Computed values

Formula; Symmetry; Case; Functional; Remark; Result
Rb3Sc2F9; R-3c; -; r2SCAN; -; "basal-plane hole effective mass 20 m₀; effective mass of holes in the c direction 5.3 m₀"
glassy Ga13Ge12S67Si8; -; -; r2SCAN+D3; a learned potential made the glass; formation energy per atom -0.456 eV atom⁻¹
Sn2NbCl8; C2/m; -; r2SCAN+rVV10; -; "average QTAIM charge of Sn 1.37 e; average QTAIM charge of Nb 2.20 e; average QTAIM charge of Cl -0.62 e"
Ca4LaB3O10; Cm; P = 2.5 GPa; HSE06; -; theoretical minimum direct band gap 6.191 eV
In5N2As2Sb; R3m; -; PET-OMAD-S (machine-learned potential); -; frequency of the lowest Γ-point optical mode (negative values denote imaginary frequencies) 24.04 cm-1
InGa2P3; C2/m; -; r2SCAN+D4; -; volume per atom 21.8 Å³/atom
AgGa2Sn2; P4/mbm; -; r2SCAN; -; "occupation n_4d per Ag atom 9.8; occupied Ag 4d band centre relative to E_F -5.01 eV; occupation n_4s per Ga atom 1.3; occupied Ga 4s band centre relative to E_F -5.99 eV; occupation n_4p per Ga atom 2.1; occupied Ga 4p band centre relative to E_F -4.02 eV"
Na11Zr24N36; Cm; -; r2SCAN; -; ΔE_f -1.53 eV atom⁻¹
Mg2Ga2Te2S3; P-3m1; -; r2SCAN and r2SCAN+rVV10; -; low-frequency dielectric constant 12.2
DyAu2Al2; P4/nmm; -; r2SCAN; -; "plasma frequency 5.53 eV; r.m.s. Fermi speed 7.48 ×10⁵ m/s; product of resistivity and mean free path 12.6 ×10⁻¹⁶ Ω m²; plasma frequency along the direction where it is lowest 4.53 eV; largest principal value of ω_p 5.96 eV; resistivity scaling figure of merit ρλ for the best axis 10.9 ×10⁻¹⁶ Ω m²"
CsNaPH; P3m1; P = 2 GPa; r2SCAN; -; "frequency of the lowest Γ-point optical mode (negative values denote imaginary frequencies) 102.3 cm-1; average high-frequency dielectric constant 4.325; isotropically averaged refractive index n(λ → ∞) 2.080"
Ga2TeS2; I4_1md; -; HSE06; -; "theoretical minimum direct energy gap 3.03 eV; theoretical fundamental gap including spin–orbit effects 2.73 eV"
ordered AlAs0.8Sb0.2; I-4m2; -; PBEsol; -; ΔE_f -0.35 eV atom⁻¹
non-crystalline B28Co72; -; -; r2SCAN; a learned potential made the glass; "mass density (ρ) 8.157 g cm⁻³; mean number of nearest neighbours 12.075; average nearest-neighbor bond length 2.365 Å; formation energy per atom -0.003 eV atom⁻¹"
BaPd; Cmcm; -; r2SCAN; -; "average QTAIM charge of Ba 1.15 e; average QTAIM charge of Pd -1.15 e"
KHgSbS3; C2/c; (11-3) facet, outermost layer a half layer of K, subsurface S, from the bulk band edges; HSE06; -; surface electron affinity 2.67 eV